Simulation summary

Ga8NiZr2 (P4/mmm); DFT (r2SCAN); G 43.6 GPa; elastic modulus 115 GPa; Poisson ratio 0.32; crystallographic density D_x 7.34 g cm⁻³; K 108 GPa; universal anisotropy index A^U 0.18
ordered Hf0.5Ti0.5O2 (I4_1/a), titanium-on-hafnium antisite (Ti_Hf); hybrid DFT (HSE06); (2+/0) level relative to the valence band maximum 0.85 eV; (2+/0) level's depth below the conduction band minimum 4.12 eV; (0/-) level relative to the valence band maximum 3.50 eV; (0/-) level's depth below the conduction band minimum 1.47 eV; (-/2-) level relative to the valence band maximum 4.69 eV; (-/2-) level's depth below the conduction band minimum 0.28 eV